First-principles data

At the r2SCAN level, YMn2Ge2 [I4/mmm] shows a volume of the conventional unit cell of 181.0 Å³ and a number of formula units Z of 2. According to r2SCAN, HfTiRh6In4 [Amm2, orthorhombic] has a volume of the conventional unit cell of 392.2 Å³ and a number of formula units Z of 2. At the HISS level, La2BiO2 [I4/mmm, tetragonal] shows a volume of the conventional unit cell of 235.0 Å³ and a number of formula units Z of 2. According to PET-OMat-S (machine-learned potential), SnGe2SiS8 [P2] has a volume of the conventional unit cell of 314.7 Å³ and a number of formula units Z of 1. According to PBE, SrNi2Ge2 [I4/mmm, tetragonal] has a volume of the conventional unit cell (Z = 2) of 182.2 Å³. According to r²SCAN+rVV10, C10H18O2 [C2, monoclinic] has a volume of the conventional unit cell (120 atoms) of 938.4 Å³. According to r2SCAN, MgYHgIn [Imm2] has a volume of the conventional unit cell (8 atoms) of 189.1 Å³. At the PBEsol+D3(BJ) level, AgCu2 [P63/mmc] shows a volume of the conventional unit cell of 76.26 Å³ and a number of atoms in the cell of 6.